DFT results

## wurtzite InP
r2SCAN+rVV10 results
u_rms of In along c at 298 K: 0.100 Å
rms vibrational amplitude of indium in a direction perpendicular to c at 298 K: 0.101 Å
u_rms of P along c at 298 K: 0.092 Å
rms vibrational amplitude of phosphorus in a direction perpendicular to c at 298 K: 0.096 Å

## TiTl2Cl5 [#47]
r2SCAN+U+rVV10 shifted to the HSE06 gap results
computed offset of the absorption onset above the band gap: 1.54 eV
direct optical absorption onset E_onset at 10 μm⁻¹: 4.41 eV
direct contribution to the absorption coefficient at 589 nm: 0.00 per μm
ideal solar cell efficiency for a 0.5 μm thick absorber with direct absorption only: 0.2 %

## film of orthorhombic PtSi(100) on trigonal Mg3Nb6O11(10-10)
r2SCAN+rVV10 results
remark: this method failed a lab check: work of separation
work of separation: 2.17 J/m^2

## Fe2CoRuP2 [Pmc21]
r2SCAN results
(ρλ)_max (worst transport axis): 34.0 ×10⁻¹⁶ Ω m²
transport spin polarization: 34 %

## Al7Ni5Pt2 [#10]
r2SCAN results
cell volume per atom: 12.5 Å3/atom

## PtTi4C2 [#63]
r2SCAN results
Drude plasma frequency: 3.47 eV
r.m.s. Fermi speed: 3.62 ×10⁵ m/s
ρ·λ: 15.9 ×10⁻¹⁶ Ω m²
plasma frequency along the direction where it is lowest: 1.93 eV
ħω_p (max): 5.16 eV
ρ × λ (best axis): 7.71 ×10⁻¹⁶ Ω m²

## Ir3Cr2Ti [#123]
r2SCAN results
theoretical density: 14.28 g/cc
energy relative to competing phases: 37 meV/atom
cohesion energy: 5.99 eV per atom
Fermi-level density of states: 0.76 per eV per atom

## BiEuBa2O6 [#2]
r2SCAN results
formation energy: -2.48 eV per atom